r2SCAN+rVV10 run on Ag2BeSiTe4 (I-4) finished: CV at 50 K = 85.6 J/(mol K), CV at 100 K = 132.0 J/(mol K), CV at 200 K = 170.4 J/(mol K), CV at 298 K = 184.0 J/(mol K), CV at 600 K = 195.2 J/(mol K), CV at 1000 K = 197.6 J/(mol K)
r2SCAN run on BaAu2F8 (I422) finished: CV at 50 K = 82 J/(mol K), CV at 100 K = 143 J/(mol K), CV at 200 K = 204 J/(mol K), CV at 298 K = 233 J/(mol K), CV at 600 K = 262 J/(mol K), CV at 1000 K = 270 J/(mol K)
r2SCAN+rVV10 run on Ag2CdGeTe3Se (Cm) finished: CV at 50 K = 100.0 J/(mol K), CV at 100 K = 156.0 J/(mol K), CV at 200 K = 186.4 J/(mol K), CV at 298 K = 193.6 J/(mol K), CV at 600 K = 197.6 J/(mol K), CV at 1000 K = 199.2 J/(mol K)
r2SCAN run on RbLiHfS3 (Cmcm) finished: CV at 50 K = 40.8 J/(mol K), CV at 100 K = 79.8 J/(mol K), CV at 200 K = 118.2 J/(mol K), CV at 298 K = 133.2 J/(mol K), CV at 600 K = 145.2 J/(mol K), CV at 1000 K = 148.2 J/(mol K)
r2SCAN run on Cu3TaTeS3 (R3m) finished: CV at 50 K = 60.0 J/(mol K), CV at 100 K = 119.2 J/(mol K), CV at 200 K = 168.0 J/(mol K), CV at 298 K = 183.2 J/(mol K), CV at 600 K = 195.2 J/(mol K), CV at 1000 K = 197.6 J/(mol K)
r2SCAN run on Ho3GaS6 (Cmc21) finished: CV at 50 K = 63 J/(mol K), CV at 100 K = 138 J/(mol K), CV at 200 K = 207 J/(mol K), CV at 298 K = 228 J/(mol K), CV at 600 K = 244 J/(mol K), CV at 1000 K = 247 J/(mol K)
r2SCAN run on Ca2Zn(BO3)2 (C2/m) finished: CV at 50 K = 28 J/(mol K), CV at 100 K = 85 J/(mol K), CV at 200 K = 152 J/(mol K), CV at 298 K = 187 J/(mol K), CV at 600 K = 238 J/(mol K), CV at 1000 K = 258 J/(mol K)
r2SCAN+U run on spinel CdMn2O4 finished: CV at 50 K = 21.7 J/(mol K), CV at 100 K = 55.3 J/(mol K), CV at 200 K = 107.8 J/(mol K), CV at 298 K = 135.1 J/(mol K), CV at 600 K = 163.1 J/(mol K), CV at 1000 K = 170.1 J/(mol K)
r2SCAN+U run on ilmenite CoTiO3 finished: CV at 50 K = 8.5 J/(mol K), CV at 100 K = 33.0 J/(mol K), CV at 200 K = 73.5 J/(mol K), CV at 298 K = 94.5 J/(mol K), CV at 600 K = 115.5 J/(mol K), CV at 1000 K = 121.0 J/(mol K); vs measured: heat capacity = 108.1 J/(mol K) (300 K)
r2SCAN run on Sr2HfSnO6 (P21/c) finished: CV at 50 K = 39 J/(mol K), CV at 100 K = 99 J/(mol K), CV at 200 K = 169 J/(mol K), CV at 298 K = 202 J/(mol K), CV at 600 K = 235 J/(mol K), CV at 1000 K = 244 J/(mol K)
r2SCAN+rVV10 run on Hf2SeS3 (P-3m1) finished: CV at 50 K = 38.4 J/(mol K), CV at 100 K = 82.2 J/(mol K), CV at 200 K = 124.2 J/(mol K), CV at 298 K = 137.4 J/(mol K), CV at 600 K = 146.4 J/(mol K), CV at 1000 K = 148.2 J/(mol K)
r2SCAN run on Ga2O(PO4) (P-1) finished: CV at 50 K = 17.6 J/(mol K), CV at 100 K = 52.0 J/(mol K), CV at 200 K = 104.0 J/(mol K), CV at 298 K = 135.2 J/(mol K), CV at 600 K = 175.2 J/(mol K), CV at 1000 K = 189.6 J/(mol K)
r2SCAN+rVV10 run on orthorhombic SnSe (Pnma) finished: CV at 50 K = 25.4 J/(mol K), CV at 100 K = 40.2 J/(mol K), CV at 200 K = 47.0 J/(mol K), CV at 298 K = 48.6 J/(mol K), CV at 600 K = 49.6 J/(mol K), CV at 1000 K = 49.8 J/(mol K); vs measured: heat capacity = 12.7 cal/(mol K) (orthorhombic, 300 K)
r2SCAN run on Ba3Mg2Cu2P4 (P-3m1) finished: CV at 50 K = 84 J/(mol K), CV at 100 K = 170 J/(mol K), CV at 200 K = 236 J/(mol K), CV at 298 K = 256 J/(mol K), CV at 600 K = 270 J/(mol K), CV at 1000 K = 273 J/(mol K)
r2SCAN run on Ta5As4 (I4/m) finished: CV at 50 K = 58.5 J/(mol K), CV at 100 K = 143.1 J/(mol K), CV at 200 K = 198.0 J/(mol K), CV at 298 K = 211.5 J/(mol K), CV at 600 K = 221.4 J/(mol K), CV at 1000 K = 223.2 J/(mol K)
r2SCAN run on Cs2Sr2(CO3)3 (I213) finished: CV at 50 K = 102 J/(mol K), CV at 100 K = 182 J/(mol K), CV at 200 K = 240 J/(mol K), CV at 298 K = 274 J/(mol K), CV at 600 K = 339 J/(mol K), CV at 1000 K = 371 J/(mol K)
r2SCAN run on Ba2Gd(CO3)2F3 (Pbcn) finished: CV at 50 K = 59 J/(mol K), CV at 100 K = 140 J/(mol K), CV at 200 K = 217 J/(mol K), CV at 298 K = 252 J/(mol K), CV at 600 K = 305 J/(mol K), CV at 1000 K = 329 J/(mol K)
r2SCAN run on Li5ReN4 (Pmmn) finished: CV at 50 K = 14 J/(mol K), CV at 100 K = 50 J/(mol K), CV at 200 K = 128 J/(mol K), CV at 298 K = 174 J/(mol K), CV at 600 K = 225 J/(mol K), CV at 1000 K = 240 J/(mol K)
r2SCAN+rVV10 run on CrSiTe3 (R-3) finished: CV at 50 K = 45.5 J/(mol K), CV at 100 K = 80.5 J/(mol K), CV at 200 K = 107.0 J/(mol K), CV at 298 K = 115.5 J/(mol K), CV at 600 K = 122.0 J/(mol K), CV at 1000 K = 124.0 J/(mol K)
r2SCAN run on BaCaCuO3 (C2/m) finished: CV at 50 K = 23.4 J/(mol K), CV at 100 K = 63.6 J/(mol K), CV at 200 K = 109.8 J/(mol K), CV at 298 K = 128.4 J/(mol K), CV at 600 K = 144.0 J/(mol K), CV at 1000 K = 147.6 J/(mol K)
r2SCAN run on Ca2MgPt2 (Immm) finished: CV at 50 K = 45.5 J/(mol K), CV at 100 K = 85.5 J/(mol K), CV at 200 K = 111.5 J/(mol K), CV at 298 K = 118.5 J/(mol K), CV at 600 K = 123.0 J/(mol K), CV at 1000 K = 124.0 J/(mol K)
r2SCAN+rVV10 run on ZrSnO3 (R-3) finished: CV at 50 K = 19.5 J/(mol K), CV at 100 K = 45.5 J/(mol K), CV at 200 K = 82.5 J/(mol K), CV at 298 K = 100.5 J/(mol K), CV at 600 K = 117.5 J/(mol K), CV at 1000 K = 122.0 J/(mol K)
r2SCAN run on V3B2 (P4/mbm) finished: CV at 50 K = 2.5 J/(mol K), CV at 100 K = 22.0 J/(mol K), CV at 200 K = 64.5 J/(mol K), CV at 298 K = 88.5 J/(mol K), CV at 600 K = 113.5 J/(mol K), CV at 1000 K = 120.5 J/(mol K)
r2SCAN run on Ba2SrRuO6 (I4/m) finished: CV at 50 K = 60 J/(mol K), CV at 100 K = 116 J/(mol K), CV at 200 K = 179 J/(mol K), CV at 298 K = 210 J/(mol K), CV at 600 K = 238 J/(mol K), CV at 1000 K = 245 J/(mol K)
r2SCAN+rVV10 run on CsLiHgS2 (Cmme) finished: CV at 50 K = 53.0 J/(mol K), CV at 100 K = 79.5 J/(mol K), CV at 200 K = 106.0 J/(mol K), CV at 298 K = 115.0 J/(mol K), CV at 600 K = 122.0 J/(mol K), CV at 1000 K = 124.0 J/(mol K)
r2SCAN run on BaSn2O3 (C2) finished: CV at 50 K = 43.8 J/(mol K), CV at 100 K = 76.2 J/(mol K), CV at 200 K = 112.2 J/(mol K), CV at 298 K = 128.4 J/(mol K), CV at 600 K = 143.4 J/(mol K), CV at 1000 K = 147.6 J/(mol K)
r2SCAN+U run on La2CoCrO6 (P21/c) finished: CV at 50 K = 28 J/(mol K), CV at 100 K = 79 J/(mol K), CV at 200 K = 157 J/(mol K), CV at 298 K = 196 J/(mol K), CV at 600 K = 234 J/(mol K), CV at 1000 K = 243 J/(mol K)
r2SCAN run on BaSr3O4 (Pm-3m) finished: CV at 50 K = 48.0 J/(mol K), CV at 100 K = 112.0 J/(mol K), CV at 200 K = 165.6 J/(mol K), CV at 298 K = 182.4 J/(mol K), CV at 600 K = 195.2 J/(mol K), CV at 1000 K = 197.6 J/(mol K)
r2SCAN run on TlPO3 (P21/c) finished: CV at 50 K = 35.5 J/(mol K), CV at 100 K = 51.0 J/(mol K), CV at 200 K = 72.5 J/(mol K), CV at 298 K = 87.0 J/(mol K), CV at 600 K = 109.0 J/(mol K), CV at 1000 K = 118.0 J/(mol K)
r2SCAN run on Ag6TeO6 (R-3) finished: CV at 50 K = 105 J/(mol K), CV at 100 K = 165 J/(mol K), CV at 200 K = 239 J/(mol K), CV at 298 K = 276 J/(mol K), CV at 600 K = 309 J/(mol K), CV at 1000 K = 318 J/(mol K)
r2SCAN run on GaN finished: CV at 50 K = 3.6 J/(mol K), CV at 100 K = 12.8 J/(mol K), CV at 200 K = 26.2 J/(mol K), CV at 298 K = 35.0 J/(mol K), CV at 600 K = 45.0 J/(mol K), CV at 1000 K = 48.0 J/(mol K); vs measured: heat capacity = 35.4 J/(mol K) (single crystal, 298 K, DSC)
r2SCAN run on RbCrSe2 (R3m) finished: CV at 50 K = 35.6 J/(mol K), CV at 100 K = 69.6 J/(mol K), CV at 200 K = 90.0 J/(mol K), CV at 298 K = 95.2 J/(mol K), CV at 600 K = 98.4 J/(mol K), CV at 1000 K = 99.2 J/(mol K)